Simulation summary

Within DFT-HSE06, BaSrCuAsO [P-1] is found to have a mass per unit volume of 5.470 g/cc, a mean nearest-neighbor separation of 2.337 Å, a unit-cell edge length a of 7.976 Å, a unit cell dimension b of 7.987 Å and a unit-cell edge length c of 9.153 Å.